{"compound": "Y₄GeTe₄", "space_group": "#12", "system": "substitutional magnesium on the yttrium site, site 4i at 0.41 0 0.09, in the growth that favours it most", "method": "r2SCAN+rVV10 with HSE06 band edges", "remark": "further charges may be stable", "formation energy with Fermi level in mid gap [eV]": 1.05}
{"compound": "AgIn₃P₂Se₂", "space_group": "#115", "system": "substitutional tin on the indium site, site 1d at 0 0 0.5, in the growth that favours it most", "method": "r2SCAN+rVV10 with HSE06 band edges", "formation energy with Fermi level in mid gap [eV]": 0.43}
{"compound": "calcio-olivine (Ca₂SiO₄)", "system": "substitutional arsenic on the silicon site, in the growth that favours it most", "method": "r2SCAN with HSE06 band edges", "formation energy with Fermi level in mid gap [eV]": 0.06}
{"compound": "bixbyite In2O3", "space_group": "Ia-3", "system": "Sb on In's site, site 8a at 0 0 0, in the growth that favours it most", "method": "r2SCAN with HSE06 band edges", "remark": "further charges may be stable", "formation energy with Fermi level in mid gap [eV]": -2.53}
{"compound": "YCuSe2", "space_group": "C2/m", "system": "N on Se's site, site 4i at 0.38 0 0.71, in the growth that favours it most", "method": "r2SCAN with HSE06 band edges", "formation energy with Fermi level in mid gap [eV]": 2.09}
{"compound": "InAsSe₃", "space_group": "#36", "system": "antisite selenium on the arsenic sublattice, in the growth that favours it most", "method": "r2SCAN+rVV10 with HSE06 band edges", "remark": "further charges may be stable", "formation energy with Fermi level in mid gap [eV]": 0.96}
{"compound": "Zr3O3N2", "space_group": "Cm", "system": "interstitial Zr, in the growth that favours it most", "method": "r2SCAN with HSE06 band edges", "remark": "further charges may be stable", "formation energy with Fermi level in mid gap [eV]": 1.06}
{"compound": "Cs₂CdSn₃Se₈", "space_group": "#19", "system": "substitutional indium on the cadmium site, in the growth that favours it most", "method": "r2SCAN+rVV10 with HSE06 band edges", "remark": "further charges may be stable", "formation energy with Fermi level in mid gap [eV]": -0.29}
{"compound": "Y₃BiO₃", "space_group": "#12", "system": "substitutional magnesium on the yttrium site, site 4i at 0.13 0 0.9, in the growth that favours it most", "method": "r2SCAN with HSE06 band edges", "remark": "further charges may be stable", "formation energy with Fermi level in mid gap [eV]": 0.13}
{"compound": "rock-salt PbTe", "space_group": "#225", "system": "substitutional antimony on the tellurium site, in the growth that favours it most", "method": "r2SCAN+rVV10 with HSE06 band edges", "formation energy with Fermi level in mid gap [eV]": 0.12}
{"compound": "Ba3SnP3", "space_group": "P21/c", "system": "Se on P's site, site 4e at 0.26 0.7 0.87, in the growth that favours it most", "method": "r2SCAN+rVV10 with HSE06 band edges", "formation energy with Fermi level in mid gap [eV]": 1.15}
{"compound": "BaSn₂O₂(OH)₂", "space_group": "#11", "system": "substitutional carbon on the oxygen site, site 2e at 0.79 0.25 0.71, in equilibrium with the phases into which the crystal would decompose", "method": "r2SCAN+rVV10 with HSE06 band edges", "formation energy with Fermi level in mid gap [eV]": 2.47}